DFT results

Hg2GeSe4 (001) grown on GaAs (110), coincidence cell 2 / r2SCAN+rVV10 / work of separation W_sep: 0.398 J/m2 / shortest interatomic distance across the interface: 2.41 Å / interface dipole potential step ΔV: -0.564 eV
Fm-3m NaCl(100) on Fm-3m LiCl(100) / r2SCAN+rVV10 / work of separation W_sep: 0.194 J/m2 / shortest interatomic distance across the interface: 2.55 Å / interface dipole potential step ΔV: 0.0345 eV
Mg (0001) on a N-ended Ti3AlN (111) substrate / r2SCAN+rVV10 / work of separation W_sep: 1.97 J/m2 / work of adhesion Wad (at most 2γ_metal): 1.33 J/m2 / contact angle θ: 0 ° / interfacial distance: 1.38 Å
P63mc AlN(0001)A on Pnnm InS(101) / r2SCAN+rVV10 / work of separation W_sep: 2.48 J/m2 / shortest interatomic distance across the interface: 2.16 Å / interface dipole potential step ΔV: -1.47 eV
TiW (111) [bcc (111)] grown on LaCu2 (0001) / r2SCAN+rVV10 / work of separation W_sep: 4.26 J/m2 / shortest interatomic distance across the interface: 2.53 Å / contact potential difference V_CPD: -1.01 eV
Zr9S2 (110) grown on Na2Se (110) / r2SCAN+rVV10 (remark: this method failed a lab check: work of separation) / work of separation W_sep: 1.18 J/m2
P42/mnm MoO2(100) on R-3m Sr3V2O8(0001), fit 2 / r2SCAN+rVV10 (remark: this method failed a lab check: work of separation) / work of separation W_sep: 0.505 J/m2
CuZn (110) on a polar orthorhombic hafnia-structured ZrO2 (100) substrate / r2SCAN+rVV10 (remark: this method failed a lab check: a work of adhesion's change between two substrates) / work of separation W_sep: 0.94 J/m2 / work of adhesion Wad (at most 2γ_metal): 0.94 J/m2 / contact angle θ: 115 °
tetragonal MoO2 (100) grown on TlSbTe2 (11-20) / r2SCAN+rVV10 (remark: this method failed a lab check: work of separation) / work of separation W_sep: 0.364 J/m2
Pa-3 RuS2(100) on Fd-3m Si(100) / r2SCAN+rVV10 / work of separation W_sep: 1.75 J/m2 / shortest interatomic distance across the interface: 2.40 Å / interface dipole potential step ΔV: -0.09 eV
BaGeF6 (11-20) grown on HfS2 (0001) / r2SCAN+rVV10 / work of separation W_sep: 0.210 J/m2 / shortest interatomic distance across the interface: 2.90 Å / interface dipole potential step ΔV: -0.00844 eV
Fd-3m HfW2(100) on Cmcm ZrSi2(010) / r2SCAN+rVV10 / work of separation W_sep: 5.45 J/m2 / shortest interatomic distance across the interface: 2.56 Å / contact potential difference V_CPD: -1.24 eV
CoSi (100) grown on Sb (0001) / r2SCAN+rVV10 / work of separation W_sep: 1.22 J/m2 / shortest interatomic distance across the interface: 2.45 Å / contact potential difference V_CPD: 0.39 eV
LaCuOS (102) grown on Gd3BiO3 (100) / r2SCAN+rVV10 / work of separation W_sep: 1.29 J/m2 / shortest interatomic distance across the interface: 2.34 Å / interface dipole potential step ΔV: -0.618 eV
Cu3PSe4 (110) grown on ZnO (10-10) / r2SCAN+rVV10 / work of separation W_sep: 0.602 J/m2 / shortest interatomic distance across the interface: 2.00 Å / interface dipole potential step ΔV: 0.152 eV
Nb2AlC (0001) grown on Ge2As2Te5 (0001) / r2SCAN+rVV10 (remark: this method failed a lab check: work of separation) / work of separation W_sep: 2.57 J/m2
P42/mnm TaO2(101) on Pm-3m KMnF3(111) / r2SCAN+rVV10 (remark: this method failed a lab check: work of separation) / work of separation W_sep: 1.59 J/m2
DyH2 (111) grown on cubic CdSe (110) / r2SCAN+rVV10 (remark: this method failed a lab check: work of separation) / work of separation W_sep: 1.06 J/m2
P21/c MoO2(010) on Pm-3m LaMg(111) / r2SCAN+rVV10 / work of separation W_sep: 3.59 J/m2 / shortest interatomic distance across the interface: 2.01 Å / contact potential difference V_CPD: 3.58 eV
TaNi3 (100) grown on CoGa (110) / r2SCAN+rVV10 / work of separation W_sep: 4.41 J/m2 / shortest interatomic distance across the interface: 2.41 Å / contact potential difference V_CPD: 0.02 eV
YZn (110) grown on Y2Si2O7 (110) / r2SCAN+rVV10 (remark: this method failed a lab check: work of separation) / work of separation W_sep: 1.31 J/m2
Fm-3m MgO(100) on F-43m LuNiSb(100), fit 4 / r2SCAN+rVV10 / work of separation W_sep: 0.900 J/m2 / shortest interatomic distance across the interface: 1.93 Å / interface dipole potential step ΔV: -0.768 eV
rhombohedral BaTiO3 (11-20) grown on AgCuS (010) / r2SCAN+rVV10 / work of separation W_sep: 0.90 J/m2 / shortest interatomic distance across the interface: 2.23 Å / interface dipole potential step ΔV: -0.98 eV
AlGaN2 (100) [wurtzite (11-20)] grown on ZnSnF6 (01-12) / r2SCAN+rVV10 / work of separation W_sep: 2.29 J/m2 / shortest interatomic distance across the interface: 1.76 Å / interface dipole potential step ΔV: -2.72 eV
HfSiO4 (110) grown on AgBr (100) / r2SCAN+rVV10 / work of separation W_sep: 0.332 J/m2 / shortest interatomic distance across the interface: 2.68 Å / interface dipole potential step ΔV: 0.0648 eV
ScSi (111) grown on SiC (110) (F-43m) / r2SCAN+rVV10 (remark: this method failed a lab check: work of separation) / work of separation W_sep: 2.85 J/m2
InSiTe3 (0001) grown on SnF3 (111) / r2SCAN+rVV10 / work of separation W_sep: 0.167 J/m2 / shortest interatomic distance across the interface: 3.18 Å / interface dipole potential step ΔV: -0.438 eV
LaMg2 (111) grown on HfSi2 (010), coincidence cell 2 / r2SCAN+rVV10 / work of separation W_sep: 2.86 J/m2 / shortest interatomic distance across the interface: 2.68 Å / contact potential difference V_CPD: -2.30 eV
W (110) on a MoC (10−10) substrate / r2SCAN+rVV10 / work of separation W_sep: 6.13 J/m2 / work of adhesion Wad (at most 2γ_metal): 6.13 J/m2 / contact angle θ: 55.5 ° / interfacial distance: 1.56 Å
NaCl (110) grown on CuGaS2 (101) / r2SCAN+rVV10 / work of separation W_sep: 0.410 J/m2 / shortest interatomic distance across the interface: 2.26 Å / interface dipole potential step ΔV: -2.19 eV
hexagonal GaN (0001)A grown on CeO2 (111) / r2SCAN+rVV10 / work of separation W_sep: 1.86 J/m2 / shortest interatomic distance across the interface: 1.88 Å / interface dipole potential step ΔV: 0.82 eV
Pm-3m YPt3(110) on Cmcm CaPtO3(110) / r2SCAN+rVV10 (remark: this method failed a lab check: work of separation) / work of separation W_sep: 3.25 J/m2